At the r2SCAN level, U₃Ir₂Si₄ (P-62m, no. 189) shows a crystal density of 11.66 g cm⁻³, an energy relative to competing phases of 15 meV per atom, an E_coh per atom of 6.20 eV/atom and a DOS at EF of 0.66 per eV per atom.
At the r2SCAN level, UNiRuSi₂ (P4/nmm, no. 129) shows a net magnetization of 0.00 μB/atom.
At the PET-OMat-S (machine-learned potential) level, TiWN₂ (P-6m2, no. 187) shows a min. optical phonon freq. at Γ (imag. as negative) of 217.1 1/cm.
As measured, unstrained Ga0.2In0.8Sb (alloy, F-43m) has a band gap of 0.23 eV (polycrystal, 300 K, electrical and optical). According to LDA, In4GaSb5 (Cm) (-1.2% biaxial strain in the (001) plane) has a calculated band gap of 0.00 eV.
According to r²SCAN+D3, (S₂OF₂)(CF₄) (P1, no. 1) has a net magnetization of 0.00 μB/atom.
At the PBEsol+DMFT at 600 K with a fixed double counting level, ScCo₄As₂ (P4₂/mnm, no. 136) (double counting: fixed, kelvin: 600) shows a share of the density of states projected onto magnetic ions at the poorer gap edge in dynamical mean-field theory (0 if there is no gap or a wide band sets it) of 0.0 %.
At the r2SCAN level, Mn₂BiSb (P-6m2, no. 187) shows a mean atomic volume of 23.0 A^3/atom.
According to HSEsol, SrAuAs (P6₃/mmc, no. 194) has a crystal density of 8.29 g cm⁻³ and an energy relative to competing phases of -142 meV per atom.
According to r2SCAN, Na₂MgCl₄ (Pc, no. 7) (no spin) has a ΔEf of -2.04 eV/atom.
At the phonons at Γ and the response to a field (r²SCAN+rVV10) level, YAgTe₂ (P-3m1, no. 164) (temperature: 300, carriers: holes, doping: 19) shows an ε_static as supplied to AMSET of 22.2 and an effective polar phonon frequency in energy units of 17 meV.
Experimentally, LaTe (Fm-3m) has a formation enthalpy of -279.2 kJ/mol, or -1.447 eV/atom (298 K, Knudsen effusion mass spectrometry). According to PBE, rock-salt LaTe (Fm-3m, no. 225) has a ΔEf of -1.59 eV/atom.
At the GFN1-xTB (tight binding) level, zinc-blende GeC shows a bulk modulus K of 159 GPa.